Calculated properties

We ran r²SCAN+rVV10 on Tl3Cu2Br7 [I4/mmm, no. 139] and found that its nearest neighbours (Cu–Br) is 2.50 Å and its nearest neighbours (Tl–Br) is 3.23 Å.
We ran r²SCAN + SOC on negative charge carriers (e⁻) in Ni2W(CN)8 [I4/mcm, no. 140] (remark: The undoped crystal's own electrons and holes change the coefficient by 10 μV/K or more up to 10¹⁸ per cm³ at 900 K, and the second set's often at heavier doping and lower temperature too. Those values hang on the gap, and on giving electrons and holes the same relaxation time. r2SCAN usually makes a gap too narrow) and found that its Seebeck coefficient at 300 K (doping 1e+18 per cm³) is -595 μV/K, its Seebeck coefficient at 300 K (doping 1e+19 per cm³) is -398 μV/K and its Seebeck coefficient at 300 K (doping 1e+20 per cm³) is -207 μV/K.
We ran r²SCAN+rVV10 on Nb3V3S8 [Pmm2, no. 25] and found that its energy of formation is -1.34 eV/atom.
We ran r²SCAN+U on NiSe3O9 [Cc, no. 9] and found that its bulk over shear modulus is 2.08, its longitudinal sound speed is 3.96 km/s, its transverse sound speed is 2.14 km/s, its mean sound speed is 2.39 km/s, its Debye temperature is 293 K and its minimum lattice thermal conductivity is 0.78 W/(m K).
When Rb2CaCuF6 [P4/mmm] is calculated with DFT-r2SCAN, the calculated least direct gap is 0.88 eV.
We ran DFT-HSE06 on SrCe2O4 [R-3m, no. 166] and found that its calculated least direct gap is 2.64 eV and its calculated band gap with spin-orbit coupling is 2.59 eV.
When MgAgGa [Pmma] is calculated with DFT-r2SCAN, the states at the Fermi level per eV per atom of its element (Ag 4d) is 0.037, the states at the Fermi level per eV per atom of its element (Ga 4s) is 0.079 and the states at the Fermi level per eV per atom of its element (Ga 4p) is 0.40.
We ran DFT-r2SCAN on Ca3AuSn2 [P4/mmm] and found that its permittivity at 633 nm (ε1) is -7.8 and its permittivity at 633 nm (ε2) is 11.
We ran DFT-PBEsol on Sr2MgSe3 [P-3m1, no. 164] and found that its bulk modulus is 51 GPa.
When the (100) CuP10 surface [P-1, no. 2] (terminated by 4 P over 3 P) is calculated with r²SCAN+rVV10, the tensile surface stress averaged over directions is -0.2 N/m.
We ran DFT-r2SCAN on La2IrPt3Sb4 [P-4m2, no. 115] and found that its field gradient Vzz (La) is -1.12 ×10²¹ V/m², its quadrupole coupling size (La) is 5.57 MHz and its highest NQR line (La) is 1.19 MHz.
When Ca2GaGeP [P21/m] is calculated with r²SCAN+rVV10, the energy above hull is 70 meV/atom, the cohesive energy is 3.86 eV/atom and the density is 3.42 g/cm³.
We ran r²SCAN+rVV10 on C13H19F2NO5 [P-1, no. 2] and found that its electron mass (at 4° from the normal to the ab plane) is 1.8 m_e and its electron mass (at 3° from a) is 12 m_e.
When LaAgMgTe3 [P2_1/m, no. 11] (T/K = 300) is calculated with r²SCAN+rVV10, the median free path (heat carriers) is 13 nm, the median speed (heat carriers) is 1.5 km/s and the median lifetime (heat carriers) is 8.2 ps.
When negative charge carriers (e⁻) in NaPrTiO4 [P4/nmm, no. 129] is calculated with r²SCAN + SOC, the Seebeck coefficient at 900 K (doping 1e+18 per cm³) is -661 μV/K, the Seebeck coefficient at 900 K (doping 1e+19 per cm³) is -463 μV/K, the Seebeck coefficient at 900 K (doping 1e+20 per cm³) is -265 μV/K and the Seebeck coefficient at 900 K (doping 1e+21 per cm³) is -80 μV/K.
When Ge4SF6 [R3] (at 3 GPa) is calculated with rVV10, the lowest optical phonon at the zone centre (negative if imaginary) is 73.55 cm⁻¹.
When InAlGe2 [P4/mmm, no. 123] is calculated with PET-OMAD-S (machine-learned potential) (remark: doubtful: it relaxed to a cell whose proportions differ from the given one's by over 8%), the lowest optical phonon at the zone centre (negative if imaginary) is 33.57 cm⁻¹.
We ran DFT-r2SCAN on Zr5Mn4Cu [P4/mmm, no. 123] and found that its plasma frequency is 3.43 eV, its rms Fermi velocity is 3.30 ×10⁵ m/s, its resistivity times mean free path is 15.1 ×10⁻¹⁶ Ω m², its lowest plasma frequency is 0.78 eV, its highest plasma frequency is 4.16 eV and its resistivity times mean free path along best axis is 10.3 ×10⁻¹⁶ Ω m².
When valence-band holes in B1 lead telluride is calculated with r²SCAN + SOC (remark: The undoped crystal's own electrons and holes change the coefficient by 10 μV/K or more up to 10¹⁸ per cm³ at 300 K, up to 10¹⁹ at 600 K and up to 10²⁰ at 900 K, and the second set's often at heavier doping and lower temperature too. Those values hang on the gap, and on giving electrons and holes the same relaxation time. r2SCAN usually makes a gap too narrow. HSE06 gives these bands a gap of 0.19 eV), the Seebeck coefficient at 300 K (doping 1e+18 per cm³) is 240 μV/K, the Seebeck coefficient at 300 K (doping 1e+19 per cm³) is 149 μV/K, the Seebeck coefficient at 300 K (doping 1e+20 per cm³) is 143 μV/K and the Seebeck coefficient at 300 K (doping 1e+21 per cm³) is 51 μV/K.
We ran r²SCAN with HSE06 band edges on Cl on S's site in Sr(SCN)2 [C2/c] and found that its transition level above valence band (+1/-1) is 1.55 eV and its transition level below conduction band (+1/-1) is 3.46 eV.
When Rb2BaZn2Se4 [C2/m, no. 12] is calculated with DFT-HSE06, the calculated band gap is 2.46 eV.
When cesium calcium chloride [P4/mbm, no. 127] is calculated with r²SCAN+D4+SOC, the volume is 31.3 Å³/atom.
We ran SCAN+rVV10 on Ru3Co2Rh3 [Pmm2] (+4.5% shear strain between [010] and [001]) and found that its density of states within about 0.2 eV of the Fermi level is 1.014 states/eV per atom, its spin polarisation near the Fermi level is 4.56 % and its largest spin moment on one atom is 1.959 μB.
When Nb6WRh [I4/mmm] is calculated with DFT-r2SCAN, the field gradient Vzz (W) is -30.5 ×10²¹ V/m², the field gradient's asymmetry (W) is 0.00, the field gradient Vzz (Rh) is 1.82 ×10²¹ V/m² and the field gradient's asymmetry (Rh) is 0.00.
We ran r²SCAN with HSE06 band edges on a tellurium-site vacancy in BaW2TeO9 [P2_1, no. 4] (under the most favorable growth conditions for the defect) and found that its formation energy with Fermi level in mid gap is 4.24 eV.
We ran DFT-r2SCAN on the 189Os Mössbauer spectrum of Ba4Os6O18Cl [I23] and found that its isomer shift against a source of ¹⁸⁹Ir (Os) is 0.07 mm/s.
We ran DFT-r2SCAN on orthorhombic yttrium molybdate [Pbcn, no. 60] and found that its bulk over shear modulus is 1.90, its longitudinal sound speed is 4.13 km/s, its transverse sound speed is 2.30 km/s, its mean sound speed is 2.56 km/s, its Debye temperature is 277 K and its minimum lattice thermal conductivity is 0.64 W/(m K).
When Sr2Sb2O2S3 [C2/m, no. 12] is calculated with DFT (LDA) (remark: doubtful), the mean electronic relative permittivity is 9.002 and the long-wavelength refractive index (mean over directions) is 3.000.
We ran DFT-PBEsol on AgCuSc2Se4 [I-4] (at 4 GPa) (remark: without LO-TO splitting) and found that its top optical phonon is 314 cm-1.
When Y5Ga2B8 [P4/mbm, no. 127] is calculated with DFT-r2SCAN, the plasma frequency is 2.55 eV, the rms Fermi velocity is 2.98 ×10⁵ m/s, the resistivity times mean free path is 25.0 ×10⁻¹⁶ Ω m², the lowest plasma frequency is 2.27 eV, the highest plasma frequency is 2.69 eV and the resistivity times mean free path along best axis is 21.9 ×10⁻¹⁶ Ω m².
We ran DFT-HSE06 on Sr2GeSe2S2 [P2_1/m, no. 11] and found that its calculated band gap is 2.58 eV.
When Ce2RhIr [P2_1/m, no. 11] is calculated with DFT-r2SCAN, the plasma frequency is 3.47 eV, the rms Fermi velocity is 2.91 ×10⁵ m/s, the resistivity times mean free path is 12.8 ×10⁻¹⁶ Ω m², the lowest plasma frequency is 3.26 eV, the highest plasma frequency is 3.61 eV and the resistivity times mean free path along best axis is 12.1 ×10⁻¹⁶ Ω m².